Calculated properties

Ag1 F5 H1 (space group P1̄) / r²SCAN+rVV10 shifted to the HSE06 gap / direct-transition absorption onset at α = 10 × 10⁴ cm⁻¹: 1.80 eV / η_max of an ideal 0.5 μm thick solar cell (direct transitions only): 26.3 %
vacancy-ordered double perovskite Cs₂HfBr₆ / r²SCAN+rVV10 shifted to the HSE06 gap / direct-transition absorption onset at α = 10 × 10⁴ cm⁻¹: 4.67 eV / linear absorption coefficient (direct transitions, 589 nm): 0.00 per μm / η_max of an ideal 0.5 μm thick solar cell (direct transitions only): 0.0 %
MnSO4 (space group F-43m) / r²SCAN+U shifted to the HSE06 gap / direct-transition absorption onset at α = 10 × 10⁴ cm⁻¹: 6.80 eV / linear absorption coefficient (direct transitions, 589 nm): 0.00 per μm / η_max of an ideal 0.5 μm thick solar cell (direct transitions only): 0.0 %
Ba1 I8 Na6 (space group Fm3̄m) / r²SCAN+rVV10 shifted to the HSE06 gap / direct-transition absorption onset at α = 10 × 10⁴ cm⁻¹: 5.26 eV / linear absorption coefficient (direct transitions, 589 nm): 0.00 per μm / η_max of an ideal 0.5 μm thick solar cell (direct transitions only): 0.0 %
Br3 Cl3 Zr2 (space group Pm) / r²SCAN+rVV10 shifted to the HSE06 gap / direct-transition absorption onset at α = 10 × 10⁴ cm⁻¹: 1.30 eV / η_max of an ideal 0.5 μm thick solar cell (direct transitions only): 24.0 %
pyrochlore Eu₂Ti₂O₇ / r²SCAN shifted to the HSE06 gap / direct-transition absorption onset at α = 10 × 10⁴ cm⁻¹: 3.40 eV / linear absorption coefficient (direct transitions, 589 nm): 0.00 per μm / η_max of an ideal 0.5 μm thick solar cell (direct transitions only): 2.1 %